Simulation summary

Within GFN1-xTB (tight binding), PbTe [P63/mmc] (-1% uniaxial strain along [0001]) is found to have a strain-induced change in total energy of 0.555 meV per atom and a uniaxial stress (+ tensile, − compressive) of -0.577 GPa. Within PBEsol+D3(BJ), Zn3CdIn2P2N8 [P1, #1] (remark: doubtful: it includes the strain energy of another functional's geometry) is found to have an enthalpy of formation of -0.36 eV per atom. Within r²SCAN with HSE06 band edges, O_i in tetragonal scheelite lutetium niobate (optimal growth conditions for forming the defect) is found to have an E_form (E_F at midgap) of 2.59 eV. Nb2Mn5AlB2 [P4/mbm, #127] was studied in r2SCAN, where its μ_Nb equals -0.55 μ_B, its μ_Al equals -0.05 μ_B and its μ_B equals -0.14 μ_B.